Calculated properties

SnO (space group Pmn2$_1$) was studied in r²SCAN and r²SCAN+rVV10, where its static ε$_r$ equals 12. In the lab, SnO (tP4, P4/nmm) shows a static permittivity of 9.72.

Within DFT (r2SCAN), Ni$_9$SiSb$_2$ (space group P4/mmm) is found to have an elastic stiffness constant C$_{11}$ of 295 GPa, an elastic stiffness constant C$_{12}$ of 152 GPa, an elastic stiffness constant C$_{13}$ of 158 GPa, an elastic stiffness constant C$_{33}$ of 286 GPa, an elastic stiffness constant C$_{44}$ of 92.9 GPa and an elastic stiffness constant C$_{66}$ of 93.1 GPa.

Within DFT (PBEsol), Ag$_2$O$_3$ (space group Fdd2) is found to have a minimum optical phonon frequency ω$_{min}$ at the Γ point (imaginary modes negative) of 104.8 1/cm, an isotropic average of the lattice thermal conductivity tensor at 300 K of 21.72 W/mK and a κ$_l$,avg (300 K, no isotope scattering) of 22.04 W/mK.

Within r²SCAN+rVV10, Sr$_2$CuO$_2$Br$_2$ (space group I4/mmm) is found to have a per-axis rms displacement of Sr atoms from equilibrium at 0 K of 0.040 angstrom, a per-axis rms displacement of Cu atoms from equilibrium at 0 K of 0.040 angstrom, a per-axis rms displacement of O atoms from equilibrium at 0 K of 0.059 angstrom and a per-axis rms displacement of Br atoms from equilibrium at 0 K of 0.046 angstrom.

CdZnSe2 (space group P3m1) was studied in r²SCAN + SOC, where its 600 K thermoelectric power (TEP) without doping equals -768 μV/K and its 900 K thermoelectric power (TEP) without doping equals -519 μV/K.

Ce on La's site in La3AgSiS7 (space group P63) was studied in r²SCAN with HSE06 band edges, where its 300 K emission peak width (FWHM) for capture of a CBM electron by the +1 charge state equals 0.33 eV.

SrLa$_2$Pt$_9$ (space group R$\bar{3}$m) was studied in DFT (r2SCAN), where its N(E$_F$) including spin-orbit coupling equals 0.70 per eV per atom.

Within DFT (r2SCAN), ordered MgSe$_{0.75}$S$_{0.25}$ (space group Pm$\bar{3}$m) is found to have an electron DOS mass m$_{de}$ of 0.32 mₑ, a N$_C$ (300 K) of 4.5e+18 cm⁻³, an energy separation to the next conduction band of 0.15 eV, a m$_h$ of 0.88 mₑ, a DOS effective mass m*$_{DOS}$ (holes) of 3.6 mₑ and an effective valence band density of states (300 K) of 1.7e+20 cm⁻³.

Ti$_4$PdAl (space group P4/mmm) was studied in DFT (r2SCAN), where its plasma frequency ω$_p$ equals 3.94 eV, its Fermi-surface rms average of v$_F$ equals 3.94 ×10⁵ m/s, its ρλ equals 13.0 ×10⁻¹⁶ Ω m², its plasma frequency along the direction where it is lowest equals 2.63 eV, its maximum plasma frequency equals 4.45 eV and its resistivity scaling figure of merit ρλ for the best axis equals 10.3 ×10⁻¹⁶ Ω m².

Within RS-DDH, Hf$_2$SnSSe$_5$ (space group P3m1) (+0.8% uniaxial strain along [11-20]) is found to have a theoretical E$_g$ (direct) of 1.742 eV.

Within DFT (r2SCAN), ordered In$_{0.5}$Al$_{0.5}$P$_{0.75}$As$_{0.25}$ (space group R3m) (-1% uniaxial strain along [0001]) (remark: without LO-TO splitting) is found to have a top zone-centre optical mode of 449 1/cm.

Within r²SCAN + SOC, p-type conduction in ordered MgSn$_{0.5}$Si$_{0.5}$P$_2$ (space group I$\bar{4}$) is found to have a peak τ-scaled power factor σS²/τ at 300 K of 28 ×10¹⁰ W/(m K² s), a peak τ-scaled power factor σS²/τ at 600 K of 63 ×10¹⁰ W/(m K² s) and a peak τ-scaled power factor σS²/τ at 900 K of 78 ×10¹⁰ W/(m K² s).

Within DFT (r2SCAN), MnPt$_5$ (space group C2/m) is found to have a Mn–Pt nearest-neighbor distance of 2.76 angstrom and a shortest Pt–Pt bond length of 2.76 angstrom.

Within r²SCAN+rVV10, Al$_2$Se$_3$ (space group Cc) (at 300 K) is found to have a phononic part of the thermal conductivity for heat flow along the crystallographic a axis of 7.4 W/mK, a lattice thermal conductivity κ$_l$ in the b direction of 6.1 W/mK and a κ$_L$ along c of 7.8 W/mK.

Within DFT (r2SCAN), Ce3NpO8 (space group R-3m) is found to have an electron DOS mass m$_{de}$ of 18 mₑ, a N$_C$ (300 K) of 2e+21 cm⁻³, a spacing of the two lowest conduction bands in the spin channel of the CBM of 0.00 eV, an energy of the opposite-spin conduction band minimum above the CBM of 0.02 eV, a m$_h$ of 8.8 mₑ and a DOS effective mass m*$_{DOS}$ (holes) of 9.3 mₑ.

Within r²SCAN+U, BaSrNi4V4O16 (space group I-4c2) is found to have a magnetic moment of 0.0 Bohr magnetons per atom.

GdNi14O16 (space group P4/mmm) was studied in r²SCAN+U, where its bulk modulus equals 187 GPa.

BaCdF4 (space group Cmcm) (on the lattice of BaMgF4) was studied in DFT (PBEsol) (remark: without LO-TO splitting), where its top zone-centre optical mode equals 521 1/cm.

Within r²SCAN+rVV10 shifted to the HSE06 gap, C$_{10}$H$_6$Te$_2$ (space group P$\bar{1}$) is found to have a n(589 nm) at 11° from the b axis of 1.96, an index of refraction at 5° to the a-axis for a wavelength of 589 nm of 2.26 and a refractive index (589 nm, nearly ⊥ ab plane) of 2.94.

Ga$_4$TiO$_8$ (space group C2/m) was studied in DFT (r2SCAN), where its slope of E$_g$ versus pressure equals 26.3 meV/GPa, its theoretical change in band gap per unit volumetric strain equals -4.29 eV, its theoretical hydrostatic deformation potential of the lowest direct gap (dE/d ln V) equals -4.38 eV and its incompressibility K equals 163 GPa.

Within SevenNet-l3i5 (machine-learned potential), Ag5Cu3 (space group C2/m) is found to have a minimum optical phonon frequency ω$_{min}$ at the Γ point (imaginary modes negative) of 40.31 1/cm.

Within r²SCAN+rVV10, Sn-119 Moessbauer spectrometry of La$_4$SnSbO (space group Cmcm) is found to have an isomer shift at Sn nuclei (CaSnO$_3$ or SnO$_2$ standard) of 1.84 mm/s, an electric quadrupole splitting at the tin nucleus of -0.24 mm/s, an EFG V$_{zz}$ (Sn) of 2.81 ×10²¹ V/m² and a quadrupole asymmetry parameter for tin of 0.52.

Within r²SCAN with HSE06 band edges, the Mo$_{Zn}$ defect in B4 ZnO (remark: further charges may be stable) is found to have a number of unpaired electrons in the +4 charge state of 0.00, a number of unpaired electrons in the +3 charge state of 1 and a number of unpaired electrons in the +2 charge state of 2.

Within r²SCAN+rVV10, I41/a CaMoO4(001) on P42/nmc ZrO2(100), fit 2 is found to have a work of interfacial separation of 0.884 J m⁻², a smallest cross-interface atomic separation of 2.22 angstrom and an interface dipole of 0.641 eV.

Within DFT (r2SCAN), HfZn$_2$In (space group P4/mmm) is found to have a wavelength of the dip in reflectivity of 720 nm and a reflectance at the dip minimum of 44 %.

HfZrCSe (space group P$\bar{6}$m2) was studied in PET-OMAD-S (machine-learned potential), where its mean atomic volume equals 16 A^3/atom.

Within r²SCAN+rVV10, Y$_{0.66}$Zr$_{0.18}$Si$_{0.09}$Hf$_{0.07}$O$_x$ glass (remark: a learned potential made the glass) is found to have an optical relative permittivity ε$_{opt}$ of 3.92 and a zero-frequency dielectric constant of 18.1.

Cs$_2$SCl$_6$ (space group Fm$\bar{3}$m) was studied in vdW-DF-C09, where its minimum optical phonon frequency ω$_{min}$ at the Γ point (imaginary modes negative) equals 65.14 1/cm.

Mn$_2$Pd$_9$Te (space group P4/mmm) was studied in DFT (r2SCAN), where its mean atomic volume equals 15 A^3/atom.

Within AMSET without the carriers' screening of phonons (r²SCAN's bands fitted to HSE06's, with spin-orbit coupling), InS (space group Pnnm) (temperature: 300, bands: hse06, carriers: electrons, doping: 19) is found to have an electron mobility at 300 K (AMSET) of 83 cm²/Vs, a μ$_e$ (AMSET, 300 K, second-best axis) of 63 cm²/Vs, a POP share of the total electron scattering rate at 300 K (pure crystal) of 94 %, a polar optical phonon scattering rate of electrons in the pure crystal at 300 K of 54.2 per ps, an electron mobility at n = 10¹⁹ cm⁻³ and 300 K (AMSET) of 54 cm²/Vs and an electrical conductivity at an electron concentration of 10¹⁹ cm⁻³ and 300 K (AMSET) of 86 S/cm. When it is measured, the electron mobility is 50 cm²/(V s) (orthorhombic).

Ba2Sr2La2Cu6O13 (space group Fmm2) was studied in r²SCAN+U, where its largest on-site spin moment (sphere-integrated) equals 0.60 Bohr magnetons, its average spin splitting within 1 eV below the valence band maximum equals 0.006 eV, its avg. spin splitting (CBM to CBM + 1 eV) equals 0.001 eV and its energy of the lowest competing magnetic order relative to the lowest altermagnetic order equals 0.4 meV per magnetic atom.

Within HSE06 with spin-orbit coupling where it matters, at 300 K, ordered Mg$_{0.25}$Cd$_{0.75}$O (space group P$\bar{4}$3m) is found to have a conduction-band DOS effective mass from HSE06 of 0.24 mₑ.